MgTaN2 [#123] by r²SCAN → elastic stiffness constant C11 487 GPa, elastic stiffness constant C12 181 GPa, elastic stiffness constant C13 127 GPa, elastic stiffness constant C33 659 GPa, elastic stiffness constant C44 206 GPa, elastic stiffness constant C66 205 GPa
Ra2Te3 [#2] by r2SCAN+rVV10 → n-type DOS effective mass 1.2 m_e, CB effective density of states at 300 K 3.5e+19 cm⁻³, energy of the next conduction band above the lowest one 1.07 eV, hole effective mass mp* 0.72 m_e, density of states effective mass of holes 1.5 m_e, effective density of states in the valence band at 300 K 4.4e+19 cm⁻³
LaZnGa [#194] by r²SCAN → axial strain εa (%) at a volume strain of 1% 0.20, % change in c per 1% change in cell volume 0.60
Ca2In4Sn3 [C2/m] by r²SCAN → volume per atom 26.9 Å³/atom
AgBiP2S6 [#2] by r2SCAN+rVV10 → elastic stiffness constant C45 0.4 GPa, elastic stiffness constant C46 -2.2 GPa, elastic stiffness constant C56 7.5 GPa
Y3Al3Sn2 [#63] by r²SCAN → shear modulus 42.6 GPa, elastic modulus (E) 106 GPa, Poisson ratio 0.25, density 5.13 g/cm^3, hydrostatic bulk modulus 70.7 GPa, universal elastic anisotropy index 0.74
Sc2Ti2BiSb [#107] by r²SCAN → zz component of the Ti electric-field-gradient tensor in its principal axis system -3.33 ×10²¹ V/m², EFG asymmetry parameter η at the Ti site 0.25, Ti quadrupolar coupling magnitude 19.9 MHz, highest NQR transition frequency for Ti 4.23 MHz, zz component of the Bi electric-field-gradient tensor in its principal axis system 5.56 ×10²¹ V/m², EFG asymmetry parameter η at the Bi site 0.52
K3TiF6 [P-1] by r2SCAN+U → K/G 4.20, P-wave velocity VP 4.23 km s⁻¹, speed of sound (transverse waves) 1.80 km s⁻¹, mean sound velocity vm 2.03 km s⁻¹, Debye temperature (ΘD) 236 K, amorphous limit of the lattice thermal conductivity 0.66 W m⁻¹ K⁻¹
Au2AgSn4 [#166] by r²SCAN → formation energy from the elements -0.04 eV/atom
Cr3MnAl2 [#99], (001) surface by r²SCAN → E_surf 1.80 J/m²
Na2YCuF8 [#2] by r²SCAN → zz component of the Cu electric-field-gradient tensor in its principal axis system -23.6 ×10²¹ V/m², EFG asymmetry parameter η at the Cu site 0.03, Cu quadrupolar coupling magnitude 125 MHz, highest NQR transition frequency for Cu 62.7 MHz
InVO2 [#12] by r2SCAN+U → intraband plasma frequency 1.67 eV, Fermi velocity vF (rms) 5.29 ×10⁵ m/s, ρ0λ product 109 ×10⁻¹⁶ Ω m², minimum unscreened plasma frequency 0.49 eV, largest principal value of ωp 2.29 eV, resistivity–mean free path product along the best axis 57.9 ×10⁻¹⁶ Ω m²
Ca3ZrTiRuO9 [#38] by PBEsol+DMFT → highest long-lived on-site d-electron moment in the paramagnetic (PM) phase 1.443 μB, highest instantaneous on-site magnetic moment of the d electrons 1.941 μB, QP mass enhancement 3.460
Rb2Li2PaTe4 [#12] by r2SCAN+rVV10 → VBM-referenced center of mass of the occupied Te 5s partial DOS -10.60 eV, number of electrons in occupied 5p states per Te atom 4.8, VBM-referenced center of mass of the occupied Te 5p partial DOS -2.20 eV
LiThNSe [#166], shear strain of +6.75% between the [11-20] and [1-100] directions by MACE-MPA-0+D3(BJ) (machine-learned potential) → frequency of the lowest Γ-point optical mode (negative values denote imaginary frequencies) 80.95 cm^-1
CrCoIr2 [Amm2] by r²SCAN → Co magnetic moment 1.99 μB
TaSb3O8 [Pc] by r²SCAN → elastic stiffness constant C44 56.7 GPa, elastic stiffness constant C55 48.9 GPa, elastic stiffness constant C66 111 GPa, elastic stiffness constant C15 0.5 GPa, elastic stiffness constant C25 2.7 GPa, elastic stiffness constant C35 1.1 GPa
Ba5Y8Mn4O21 [#87] by r2SCAN+U → calculated smallest direct gap 2.39 eV
Si (111) contacted by Sc5Si3, with Zr segregated at the interface by r2SCAN with HSE06 band edges (remark: this method failed its lab check) → electron injection barrier 0.20 eV, hole injection barrier 0.92 eV
SrCuScTe2S [#63], holes by r2SCAN+SOC (remark: The undoped crystal's own electrons and holes change the coefficient by 10 μV/K or more up to 10¹⁸ per cm³ at 600 K and up to 10¹⁹ at 900 K, and the second set's often at heavier doping and lower temperature too. Those values hang on the gap, and on giving electrons and holes the same relaxation time. r2SCAN usually makes a gap too narrow. HSE06 gives these bands a gap of 0.90 eV) → Seebeck coefficient S at T = 600 K and doping concentration 1e+18 cm⁻³ 410 μV/K, Seebeck coefficient S at T = 600 K and doping concentration 1e+19 cm⁻³ 324 μV/K, Seebeck coefficient S at T = 600 K and doping concentration 1e+20 cm⁻³ 161 μV/K, Seebeck coefficient S at T = 600 K and doping concentration 1e+21 cm⁻³ 59 μV/K
Mg6RhAg [#139] by GGA-PBEsol (remark: without LO-TO splitting) → highest Γ-point phonon frequency 267 cm^-1
melt-quenched amorphous As–Te–Se (23 at.% As, 16 at.% Te and 61 at.% Se) by r2SCAN+rVV10 (remark: a learned potential made the glass; this method failed its lab check; its conductivities tend to be low) → thermal conductivity (Allen-Feldman, 100 K) 0.133 W m⁻¹ K⁻¹, thermal conductivity (Allen-Feldman, 150 K) 0.139 W m⁻¹ K⁻¹, thermal conductivity (Allen-Feldman, 200 K) 0.141 W m⁻¹ K⁻¹, thermal conductivity (Allen-Feldman, 250 K) 0.143 W m⁻¹ K⁻¹, thermal conductivity (Allen-Feldman, 400 K) 0.144 W m⁻¹ K⁻¹, thermal conductivity (Allen-Feldman, 500 K) 0.145 W m⁻¹ K⁻¹
Gd2S3-type yttrium sesquioxide, Se at an interstitial site by the study of a defect (r2SCAN, against HSE06's band edges) → defect formation energy at mid-gap under the most favorable growth conditions 5.33 eV, interstitial formation energy at mid-gap (elemental reference) 5.33 eV
Cs2Pu(PO4)2 [P-3m1] by r2SCAN+U → mean Cs Bader volume 37.0 Å3, mean Pu Bader volume 16.6 Å3, mean P Bader volume 2.8 Å3, mean O Bader volume 18.0 Å3
NH4AuWSe4 [#82] by r2SCAN+rVV10 → volume per atom 18.0 Å³/atom
TlEuMo2O8 [#126], 300 K by r²SCAN → phonon frequency at which cumulative κ_lat reaches 50% of the total 78 cm^-1, phonon frequency at which cumulative κ_lat reaches 90% of the total 321 cm^-1
Ta9NbSeS3 [#99] by r2SCAN+rVV10 → calculated energy gap 0.00 eV
Ca2ZnWN4 [#31] by HSE → calculated energy gap 3.39 eV
NaAlSi3O8 [P-1], electrons by r2SCAN+SOC → Seebeck coefficient S at T = 600 K and doping concentration 1e+18 cm⁻³ -493 μV/K, Seebeck coefficient S at T = 600 K and doping concentration 1e+19 cm⁻³ -297 μV/K, Seebeck coefficient S at T = 600 K and doping concentration 1e+20 cm⁻³ -122 μV/K
Nb8Zn [#139] by r²SCAN → formation energy from the elements 0.00 eV/atom
Y2CoAl4Ge2 [#139] by vdW-DF-C09 → D(E) averaged from about 0.2 eV below to about 0.2 eV above EF 0.245 states/eV per atom
Ga5AlPAs5 [#156] by r²SCAN → frequency of the lowest Γ-point optical mode (negative values denote imaginary frequencies) 40.47 cm^-1, isotropic average of the lattice thermal conductivity tensor at 300 K 33.90 W m⁻¹ K⁻¹, phonon thermal conductivity perpendicular to the c-axis at 300 K 38.41 W m⁻¹ K⁻¹, average lattice thermal conductivity of the isotopically pure crystal at 300 K 34.57 W m⁻¹ K⁻¹